We ran DFT-r2SCAN on Sm(HCO2)3 (R3m) and found that its rms displacement along one axis at 298 K (Sm) is 0.073 Å, its rms displacement along one axis at 298 K (H) is 0.203 Å, its rms displacement along one axis at 298 K (C) is 0.104 Å and its rms displacement along one axis at 298 K (O) is 0.111 Å.
We ran r2SCAN+U on NaCrSi2O6 pyroxene and found that its rms displacement along one axis at 298 K (Na) is 0.106 Å, its rms displacement along one axis at 298 K (Cr) is 0.056 Å, its rms displacement along one axis at 298 K (Si) is 0.059 Å and its rms displacement along one axis at 298 K (O) is 0.076 Å.
When Cd2P2Se6 (R-3) is calculated with r2SCAN+rVV10, the rms displacement along one axis at 298 K (Cd) is 0.155 Å, the rms displacement along one axis at 298 K (P) is 0.111 Å and the rms displacement along one axis at 298 K (Se) is 0.129 Å.
When MgNi3F8 (R-3m) is calculated with r2SCAN+U+rVV10, the rms displacement along one axis at 298 K (Mg) is 0.102 Å, the rms displacement along one axis at 298 K (Ni) is 0.088 Å and the rms displacement along one axis at 298 K (F) is 0.097 Å.
We ran DFT-r2SCAN on SrAlGeH (P3m1) and found that its rms displacement along one axis at 298 K (Sr) is 0.097 Å, its rms displacement along one axis at 298 K (Al) is 0.088 Å, its rms displacement along one axis at 298 K (Ge) is 0.091 Å and its rms displacement along one axis at 298 K (H) is 0.151 Å.
When BaIn2Te4 (P4/nbm) is calculated with r2SCAN+rVV10, the rms displacement along one axis at 298 K (Ba) is 0.137 Å, the rms displacement along one axis at 298 K (In) is 0.127 Å and the rms displacement along one axis at 298 K (Te) is 0.126 Å.
When In2AlN3 (Cmc2_1) is calculated with DFT-r2SCAN, the rms displacement along one axis at 298 K (In) is 0.067 Å, the rms displacement along one axis at 298 K (Al) is 0.062 Å and the rms displacement along one axis at 298 K (N) is 0.070 Å.
When ordered PtSe0.5S1.5 (C2/m) is calculated with r2SCAN+rVV10, the rms displacement along one axis at 298 K (Pt) is 0.072 Å, the rms displacement along one axis at 298 K (Se) is 0.082 Å and the rms displacement along one axis at 298 K (S) is 0.083 Å.
We ran r2SCAN+rVV10 on Mg2In2Te5 (P-3m1) and found that its rms displacement along one axis at 298 K (Mg) is 0.156 Å, its rms displacement along one axis at 298 K (In) is 0.137 Å and its rms displacement along one axis at 298 K (Te) is 0.134 Å.
We ran r2SCAN+U on Rb2LiFeF6 (Fm-3m) and found that its rms displacement along one axis at 298 K (Rb) is 0.111 Å, its rms displacement along one axis at 298 K (Li) is 0.187 Å, its rms displacement along one axis at 298 K (Fe) is 0.091 Å and its rms displacement along one axis at 298 K (F) is 0.117 Å.
We ran r2SCAN+U on NiMn4O8 (C2/m) and found that its rms displacement along one axis at 298 K (Ni) is 0.073 Å, its rms displacement along one axis at 298 K (Mn) is 0.068 Å and its rms displacement along one axis at 298 K (O) is 0.073 Å.
We ran DFT-r2SCAN on CaZn2TeO6 (R3) and found that its rms displacement along one axis at 298 K (Ca) is 0.082 Å, its rms displacement along one axis at 298 K (Zn) is 0.098 Å, its rms displacement along one axis at 298 K (Te) is 0.062 Å and its rms displacement along one axis at 298 K (O) is 0.093 Å.
We ran r2SCAN+U on ZnNiFe4O8 (R3m) and found that its rms displacement along one axis at 298 K (Zn) is 0.072 Å, its rms displacement along one axis at 298 K (Ni) is 0.065 Å, its rms displacement along one axis at 298 K (Fe) is 0.066 Å and its rms displacement along one axis at 298 K (O) is 0.071 Å.
We ran DFT-r2SCAN on BaSn2 (P-3m1) and found that its rms displacement along one axis at 298 K (Ba) is 0.123 Å and its rms displacement along one axis at 298 K (Sn) is 0.111 Å.
When SrPd (Cmcm) is calculated with DFT-r2SCAN, the rms displacement along one axis at 298 K (Sr) is 0.111 Å and the rms displacement along one axis at 298 K (Pd) is 0.121 Å.
When Sr3V2O6 (P-1) is calculated with r2SCAN+U, the rms displacement along one axis at 298 K (Sr) is 0.077 Å, the rms displacement along one axis at 298 K (V) is 0.071 Å and the rms displacement along one axis at 298 K (O) is 0.088 Å.
We ran DFT-r2SCAN on Gd2W4O15 (P2_1/c) and found that its rms displacement along one axis at 298 K (Gd) is 0.083 Å, its rms displacement along one axis at 298 K (W) is 0.087 Å and its rms displacement along one axis at 298 K (O) is 0.126 Å.
We ran DFT-r2SCAN on rock-salt KH and found that its rms displacement along one axis at 298 K (K) is 0.159 Å and its rms displacement along one axis at 298 K (H) is 0.202 Å.
When PrPt3B (P4mm) is calculated with DFT-r2SCAN, the rms displacement along one axis at 298 K (Pr) is 0.078 Å, the rms displacement along one axis at 298 K (Pt) is 0.070 Å and the rms displacement along one axis at 298 K (B) is 0.085 Å.
We ran r2SCAN+rVV10 on Ba2ZnGeO (P2_1/m) and found that its rms displacement along one axis at 298 K (Ba) is 0.107 Å, its rms displacement along one axis at 298 K (Zn) is 0.101 Å, its rms displacement along one axis at 298 K (Ge) is 0.105 Å and its rms displacement along one axis at 298 K (O) is 0.127 Å.
When zircon-type HoPO4 is calculated with DFT-r2SCAN, the rms displacement along one axis at 298 K (Ho) is 0.059 Å, the rms displacement along one axis at 298 K (P) is 0.058 Å and the rms displacement along one axis at 298 K (O) is 0.080 Å.